DFT results

Formula  Symmetry  Case  Functional  Remark  Result
Hf₃Zr₃MnTe₂  P6̄2m  -  r2SCAN meta-GGA  -  energy above hull 99 meV/atom; cohesive energy 5.30 eV/atom; states at Fermi level 0.55 per eV per atom; unenhanced Sommerfeld coefficient 11.70 mJ/(mol K²); density 9.77 g/cm³; formation energy with spin-orbit coupling -0.412 eV/atom
Pd₅BiAs  P4/mmm  -  r2SCAN meta-GGA  -  energy above hull 2 meV/atom; cohesive energy 3.99 eV/atom; states at Fermi level 0.65 per eV per atom; unenhanced Sommerfeld coefficient 10.71 mJ/(mol K²); density 11.35 g/cm³; formation energy with spin-orbit coupling -0.293 eV/atom
Ru2Ge  Immm  -  PBEsol+DMFT  -  electronic heat capacity coefficient γ 9.198 mJ/(mol K²)
HoCoC2  Amm2  -  r2SCAN meta-GGA  -  energy above hull 0.0 meV/atom; states at Fermi level 0.35 per eV per atom; unenhanced Sommerfeld coefficient 3.28 mJ/(mol K²); density 8.80 g/cm³
a-Co₀.₆₄B₀.₁₅Fe₀.₁₂Zr₀.₀₉  -  -  r2SCAN meta-GGA  a learned potential made the glass  vibrational entropy at 300 K 3.30 k_B per atom; zero-point energy 43.5 meV/atom
Cd₂OTe  I4̄2d  -  r2SCAN meta-GGA  -  vibrational entropy (50 K) 30.0 J/(mol K); vibrational entropy (100 K) 67.2 J/(mol K); vibrational entropy (200 K) 119.6 J/(mol K); vibrational entropy (298 K) 154.8 J/(mol K); vibrational entropy (600 K) 221.6 J/(mol K); vibrational entropy (1000 K) 272.0 J/(mol K)
Pt₇Ni₄  P1̄  under biaxial strain of +2% in the (010) plane  PBEsol+DMFT  -  electronic heat capacity coefficient γ 85.92 mJ/(mol K²)
Co₂Zn  P3̄m1  -  r2SCAN meta-GGA  -  energy above hull 68 meV/atom; cohesive energy 3.61 eV/atom; states at Fermi level 0.58 per eV per atom; unenhanced Sommerfeld coefficient 4.11 mJ/(mol K²); density 8.79 g/cm³
ScNi6Zn6  Immm  -  r2SCAN meta-GGA  -  energy above hull 41 meV/atom; cohesive energy 3.41 eV/atom; states at Fermi level 0.47 per eV per atom; unenhanced Sommerfeld coefficient 14.4 mJ/(mol K²); density 7.89 g/cm³
Mn(N₂H₅)₂(SO₄)₂  P1̄  -  r2SCAN+U+rVV10  -  vibrational entropy (50 K) 25 J/(mol K); vibrational entropy (100 K) 85 J/(mol K); vibrational entropy (200 K) 205 J/(mol K); vibrational entropy (298 K) 305 J/(mol K); vibrational entropy (600 K) 545 J/(mol K); vibrational entropy (1000 K) 778 J/(mol K)
HfNi₂Si₂  I4/mmm  -1.5% [100] uniaxial strain  PBEsol+DMFT  -  electronic heat capacity coefficient γ 5.700 mJ/(mol K²)
Ti₃Ru₂OsP₃  Amm2  -  r2SCAN+rVV10, harmonic, at constant volume  -  harmonic heat capacity at 298 K by r2SCAN 198.9 J/(mol K)